{"formula": "calcium magnesium silicide (CaMgSi)", "sg": "Pnma, orthorhombic", "xc": "DFT (PBEsol)", "unit-cell volume [Å³]": 267.6, "number of formula units Z": 4}
{"formula": "TiGe", "sg": "Pnma, orthorhombic", "xc": "DFT (LDA)", "cell volume V (Z = 4) [Å³]": 121.4}
{"formula": "WMoPd4", "sg": "P4/mmm", "xc": "EAM (force field)", "unit cell volume [Å³]": 95.63, "number of formula units Z": 1}
{"formula": "8H-ZnS", "sg": "P63mc", "xc": "r2SCAN+rVV10", "unit cell volume (Z = 8) [Å³]": 309.6, "volume per atom [Å³]": 19.35}
{"formula": "thorium(IV) selenide (ThSe2)", "sg": "Pnma, orthorhombic", "xc": "HSEsol", "cell volume [Å³]": 297.4, "number of formula units Z": 4, "volume per atom [Å³]": 24.78}
{"formula": "Hf2SnSiO8", "sg": "P-1, triclinic", "xc": "DFT (PBE)", "unit cell volume [Å³]": 126.8, "number of atoms in the cell": 12}
{"formula": "LuPdIn", "sg": "P-62m, hexagonal", "xc": "DFT (r2SCAN)", "cell volume [Å³]": 186.5, "number of atoms in the cell": 9, "volume per atom [Å³]": 20.72}
{"formula": "Nb10Ge7", "sg": "P-31m", "xc": "SCAN+rVV10", "conventional cell volume [Å³]": 279.0, "number of formula units Z": 1}